Within r2SCAN, Mg<sub>3</sub>Zn<sub>8</sub>Sn (P3m1) is found to have a unit cell volume of 200.0 Å³ and a number of formula units Z of 1.

B2 HfRh was studied in r2SCAN+rVV10, where its unit cell volume (2 atoms) equals 34.08 Å³.

Ba<sub>3</sub>Zn<sub>2</sub>Bi<sub>4</sub> (C2/m) was studied in r2SCAN+rVV10, where its unit cell volume equals 628.0 Å³ and its number of atoms in the cell equals 18.

Cd<sub>2</sub>Bi (P6/mmm) was studied in PET-OMAD-S (machine-learned potential), where its unit cell volume (Z = 1) equals 74.79 Å³.